First-principles data

SevenNet-0 (machine-learned potential) gives SnTa₂Se₄ in Imm2 a unit-cell volume (Z = 2) of 341.7 Å³ and a volume per atom of 24.40 Å³.

r2SCAN gives BeCdGe2As4 in I-4 a volume of the unit cell of 359.6 Å³ and a number of atoms in the cell of 16.

PBEsol gives Cs2BaCd2O4 in C2/m a cell volume (Z = 2) of 395.3 Å³ and a volume per atom of 21.96 Å³.

r2SCAN gives SnCuAuZr in Pmmm a unit cell volume of 73.44 Å³ and a number of atoms in the cell of 4.